First-principles data

We ran r²SCAN on RbY(SeO4)2 (I-4) and found that its cell volume V is 324.7 Å³ and its number of atoms in the cell is 24.

We ran r2SCAN+rVV10 on MgGa2Se4 (I-42m) and found that its cell volume V (Z = 2) is 348.0 Å³.

When Ca2IrPt3 (R-3m) is calculated with optB88-vdW, the cell volume V (hexagonal axes) is 338.9 Å³ and the number of atoms in the cell is 18.

When Ru2P (Pnma) is calculated with r²SCAN, the cell volume V (Z = 4) is 157.7 Å³.

When GeS2 (I41/amd) is calculated with LDA, the cell volume V (12 atoms) is 235.2 Å³.

We ran CHGNet 0.3.0 (machine-learned potential) on TiNbO4 (I-4m2) and found that its cell volume V (12 atoms) is 151.6 Å³.

We ran r²SCAN on BaScSn (P4/nmm) and found that its cell volume V (Z = 2) is 206.9 Å³.

When inverse perovskite Ba3PbO is calculated with revPBE+D3(BJ), the cell volume V (5 atoms) is 164.3 Å³ and the volume per atom is 32.86 Å³.

When Pb4Mg3Se2Te5 (R3m) is calculated with PBEsol, the cell volume V (hexagonal axes, 42 atoms) is 1563 Å³.

When wurtzite HgSe is calculated with PET-OMAD-S+D3(BJ) (machine-learned potential), the cell volume V is 111.5 Å³ and the number of formula units Z is 2.

When Ga (R-3m) is calculated with PET-OMAD-S (machine-learned potential), the cell volume V (hexagonal axes, 9 atoms) is 159.9 Å³.

When MoPO4 (Cmcm) is calculated with r²SCAN, the cell volume V (Z = 4) is 277.7 Å³.

We ran r2SCAN+rVV10 on MnCuAs (Pnma) and found that its cell volume V is 179.3 Å³, its number of formula units Z is 4 and its volume per atom is 14.94 Å³.

We ran PBE on body-centered cubic W and found that its cell volume V is 32.30 Å³ and its number of atoms in the cell is 2.

We ran PET-MAD-S 1.6+D3(BJ) (machine-learned potential) on Zn2As3Br (C2/c) and found that its cell volume V (24 atoms) is 532.3 Å³.

We ran PET-OMat-S (machine-learned potential) on ScTiGe (P4/nmm) and found that its cell volume V is 111.9 Å³, its number of atoms in the cell is 6 and its volume per atom is 18.65 Å³.